Calculated properties

Calculations on NdCoSi3 (space group I4mm) with r2SCAN meta-GGA yield a partial DOS of Nd 5d states at E_F per eV and Nd atom of 0.25, a partial DOS of Co 3d states at E_F per eV and Co atom of 0.50 and a partial DOS of Si 3p states at E_F per eV and Si atom of 0.22. With r2SCAN meta-GGA, we obtain for PdSrP (space group P63/mmc, No. 194) a partial DOS of Sr 4d states at E_F per eV and Sr atom of 0.22, a partial DOS of Pd 4d states at E_F per eV and Pd atom of 0.45 and a partial DOS of P 3p states at E_F per eV and P atom of 0.63. With r2SCAN meta-GGA, we obtain for La4SiN2 (space group Cmcm, No. 63) a partial DOS of La 5d states at E_F per eV and La atom of 0.72, a partial DOS of La 4f states at E_F per eV and La atom of 0.072, a partial DOS of Si 3p states at E_F per eV and Si atom of 0.14 and a partial DOS of N 2p states at E_F per eV and N atom of 0.070. Calculations on Zr6C2ON3 (space group C2/m, No. 12) with r2SCAN meta-GGA yield a partial DOS of Zr 4d states at E_F per eV and Zr atom of 0.38, a partial DOS of C 2p states at E_F per eV and C atom of 0.072, a partial DOS of O 2p states at E_F per eV and O atom of 0.063 and a partial DOS of N 2p states at E_F per eV and N atom of 0.076. Calculations on Sc6As3TeS2 (space group C2/m, No. 12) with r2SCAN meta-GGA yield a partial DOS of Sc 3d states at E_F per eV and Sc atom of 0.67, a partial DOS of As 4s states at E_F per eV and As atom of 0.003, a partial DOS of As 4p states at E_F per eV and As atom of 0.062, a partial DOS of Te 5s states at E_F per eV and Te atom of 0.003, a partial DOS of Te 5p states at E_F per eV and Te atom of 0.085 and a partial DOS of S 3p states at E_F per eV and S atom of 0.052. With r2SCAN meta-GGA, we obtain for Ga2Sc7Te2 (space group Imm2, No. 44) a partial DOS of Sc 3d states at E_F per eV and Sc atom of 0.77, a partial DOS of Ga 4s states at E_F per eV and Ga atom of 0.010, a partial DOS of Ga 4p states at E_F per eV and Ga atom of 0.15, a partial DOS of Te 5s states at E_F per eV and Te atom of 0.004 and a partial DOS of Te 5p states at E_F per eV and Te atom of 0.048. Calculations on YBa3Te4 (space group Cmmm, No. 65) with r2SCAN+rVV10 yield a partial DOS of Ba 5d states at E_F per eV and Ba atom of 0.41, a partial DOS of Y 4d states at E_F per eV and Y atom of 0.94, a partial DOS of Te 5s states at E_F per eV and Te atom of 0.002 and a partial DOS of Te 5p states at E_F per eV and Te atom of 0.040. Calculations on Co4TaMg (space group F-43m, No. 216) with r2SCAN meta-GGA yield a partial DOS of Ta 5d states at E_F per eV and Ta atom of 0.54 and a partial DOS of Co 3d states at E_F per eV and Co atom of 1.21. Calculations on Cu2MgSr2 (space group Immm, No. 71) with r2SCAN meta-GGA yield a partial DOS of Sr 4d states at E_F per eV and Sr atom of 0.70 and a partial DOS of Cu 3d states at E_F per eV and Cu atom of 0.058. Calculations on Fe2La5B6 (space group R-3m, No. 166) with r2SCAN meta-GGA yield a partial DOS of La 5d states at E_F per eV and La atom of 0.54, a partial DOS of La 4f states at E_F per eV and La atom of 0.081, a partial DOS of Fe 3d states at E_F per eV and Fe atom of 0.64 and a partial DOS of B 2p states at E_F per eV and B atom of 0.076. Calculations on In7SrK2 (space group Cmcm, No. 63) with r2SCAN meta-GGA yield a partial DOS of Sr 4d states at E_F per eV and Sr atom of 0.24, a partial DOS of In 5s states at E_F per eV and In atom of 0.030 and a partial DOS of In 5p states at E_F per eV and In atom of 0.26. Calculations on ScAuRbTe3 (space group P21/m, No. 11) with r2SCAN+rVV10 yield a partial DOS of Au 5d states at E_F per eV and Au atom of 0.21, a partial DOS of Sc 3d states at E_F per eV and Sc atom of 0.13, a partial DOS of Te 5s states at E_F per eV and Te atom of 0.005 and a partial DOS of Te 5p states at E_F per eV and Te atom of 0.45. With r2SCAN meta-GGA, we obtain for Sn3Ti2Hf3 (space group P63/mcm, No. 193) a partial DOS of Hf 5d states at E_F per eV and Hf atom of 0.55, a partial DOS of Ti 3d states at E_F per eV and Ti atom of 1.02, a partial DOS of Sn 5s states at E_F per eV and Sn atom of 0.004 and a partial DOS of Sn 5p states at E_F per eV and Sn atom of 0.065. Calculations on CoMgGe (space group Pnma, No. 62) with r2SCAN meta-GGA yield a partial DOS of Co 3d states at E_F per eV and Co atom of 0.70, a partial DOS of Ge 4s states at E_F per eV and Ge atom of 0.023 and a partial DOS of Ge 4p states at E_F per eV and Ge atom of 0.26. Calculations on TiMn2Si (space group Fm-3m, No. 225) with r2SCAN meta-GGA yield a partial DOS of Mn 3d states at E_F per eV and Mn atom of 1.10, a partial DOS of Ti 3d states at E_F per eV and Ti atom of 0.12 and a partial DOS of Si 3p states at E_F per eV and Si atom of 0.021. Calculations on AlNi2Sc2 (space group Immm, No. 71) with r2SCAN meta-GGA yield a partial DOS of Sc 3d states at E_F per eV and Sc atom of 0.61, a partial DOS of Ni 3d states at E_F per eV and Ni atom of 0.41 and a partial DOS of Al 3p states at E_F per eV and Al atom of 0.61. With r2SCAN meta-GGA, we obtain for In3Ni12Zr (space group P4/mmm, No. 123) a partial DOS of Zr 4d states at E_F per eV and Zr atom of 0.19, a partial DOS of Ni 3d states at E_F per eV and Ni atom of 0.81, a partial DOS of In 5s states at E_F per eV and In atom of 0.077 and a partial DOS of In 5p states at E_F per eV and In atom of 0.13. Calculations on Ag2BaGeTe4 (space group I222, No. 23) with r2SCAN+rVV10 yield a partial DOS of Ag 4d states at E_F per eV and Ag atom of 0.019, a partial DOS of Ba 5d states at E_F per eV and Ba atom of 0.027, a partial DOS of Ge 4s states at E_F per eV and Ge atom of 0.045, a partial DOS of Ge 4p states at E_F per eV and Ge atom of 0.006, a partial DOS of Te 5s states at E_F per eV and Te atom of 0.001 and a partial DOS of Te 5p states at E_F per eV and Te atom of 0.055. With r2SCAN meta-GGA, we obtain for InCuNiMn (space group F-43m, No. 216) a partial DOS of Mn 3d states at E_F per eV and Mn atom of 0.40, a partial DOS of Ni 3d states at E_F per eV and Ni atom of 0.49, a partial DOS of Cu 3d states at E_F per eV and Cu atom of 0.11, a partial DOS of In 5s states at E_F per eV and In atom of 0.058 and a partial DOS of In 5p states at E_F per eV and In atom of 0.42. Calculations on Y5Pd2Au (space group I4/mcm) with r2SCAN meta-GGA yield a partial DOS of Y 4d states at E_F per eV and Y atom of 1.05, a partial DOS of Pd 4d states at E_F per eV and Pd atom of 0.13 and a partial DOS of Au 5d states at E_F per eV and Au atom of 0.094. Calculations on Sc8C3OSe4 (space group R-3m, No. 166) with r2SCAN meta-GGA yield a partial DOS of Sc 3d states at E_F per eV and Sc atom of 0.52, a partial DOS of C 2p states at E_F per eV and C atom of 0.049, a partial DOS of O 2p states at E_F per eV and O atom of 0.028 and a partial DOS of Se 4p states at E_F per eV and Se atom of 0.055. Calculations on Zn5AuAg2 (space group I4/mmm, No. 139) with r2SCAN meta-GGA yield a partial DOS of Ag 4d states at E_F per eV and Ag atom of 0.031, a partial DOS of Au 5d states at E_F per eV and Au atom of 0.055 and a partial DOS of Zn 3d states at E_F per eV and Zn atom of 0.004. With r2SCAN meta-GGA, we obtain for ScNi2Ag (space group P4/mmm) a partial DOS of Sc 3d states at E_F per eV and Sc atom of 0.10, a partial DOS of Ni 3d states at E_F per eV and Ni atom of 0.25 and a partial DOS of Ag 4d states at E_F per eV and Ag atom of 0.017. With r2SCAN meta-GGA, we obtain for Ru5MnTi4 (space group P4/mmm, No. 123) a partial DOS of Ti 3d states at E_F per eV and Ti atom of 0.26, a partial DOS of Mn 3d states at E_F per eV and Mn atom of 0.35 and a partial DOS of Ru 4d states at E_F per eV and Ru atom of 0.24. Calculations on Mn2TbGe2 (space group I4/mmm, No. 139) with r2SCAN meta-GGA yield a partial DOS of Tb 5d states at E_F per eV and Tb atom of 0.65, a partial DOS of Mn 3d states at E_F per eV and Mn atom of 0.58, a partial DOS of Ge 4s states at E_F per eV and Ge atom of 0.029 and a partial DOS of Ge 4p states at E_F per eV and Ge atom of 0.18. Calculations on CuPt2Ge (space group Cmcm, No. 63) with r2SCAN meta-GGA yield a partial DOS of Pt 5d states at E_F per eV and Pt atom of 0.22, a partial DOS of Cu 3d states at E_F per eV and Cu atom of 0.14, a partial DOS of Ge 4s states at E_F per eV and Ge atom of 0.075 and a partial DOS of Ge 4p states at E_F per eV and Ge atom of 0.28. Calculations on MnY2Na3Se6 (space group C2/m, No. 12) with r2SCAN meta-GGA yield a partial DOS of Y 4d states at E_F per eV and Y atom of 0.039, a partial DOS of Mn 3d states at E_F per eV and Mn atom of 0.42 and a partial DOS of Se 4p states at E_F per eV and Se atom of 0.22. Calculations on CsFeIrO6 (space group P312) with r2SCAN+U yield a partial DOS of Fe 3d states at E_F per eV and Fe atom of 0.30, a partial DOS of Ir 5d states at E_F per eV and Ir atom of 0.25 and a partial DOS of O 2p states at E_F per eV and O atom of 0.25. Calculations on BiSnRh2Sr (space group P4/nmm, No. 129) with r2SCAN meta-GGA yield a partial DOS of Sr 4d states at E_F per eV and Sr atom of 0.49, a partial DOS of Rh 4d states at E_F per eV and Rh atom of 0.77, a partial DOS of Sn 5s states at E_F per eV and Sn atom of 0.039, a partial DOS of Sn 5p states at E_F per eV and Sn atom of 0.56, a partial DOS of Bi 6s states at E_F per eV and Bi atom of 0.031 and a partial DOS of Bi 6p states at E_F per eV and Bi atom of 0.47. Calculations on Bi2ZnAgBa (space group I-4m2, No. 119) with r2SCAN+rVV10 yield a partial DOS of Ba 5d states at E_F per eV and Ba atom of 0.25, a partial DOS of Ag 4d states at E_F per eV and Ag atom of 0.089, a partial DOS of Zn 3d states at E_F per eV and Zn atom of 0.010, a partial DOS of Bi 6s states at E_F per eV and Bi atom of 0.014 and a partial DOS of Bi 6p states at E_F per eV and Bi atom of 0.60. Calculations on Bi2CuSc (space group P4/nmm, No. 129) with r2SCAN meta-GGA yield a partial DOS of Sc 3d states at E_F per eV and Sc atom of 0.47, a partial DOS of Cu 3d states at E_F per eV and Cu atom of 0.058, a partial DOS of Bi 6s states at E_F per eV and Bi atom of 0.025 and a partial DOS of Bi 6p states at E_F per eV and Bi atom of 0.30. With r2SCAN+rVV10, we obtain for Bi2Mg2Yb (space group P-3m1, No. 164) a partial DOS of Yb 5d states at E_F per eV and Yb atom of 0.039, a partial DOS of Yb 4f states at E_F per eV and Yb atom of 0.35, a partial DOS of Bi 6s states at E_F per eV and Bi atom of 0.001 and a partial DOS of Bi 6p states at E_F per eV and Bi atom of 0.013.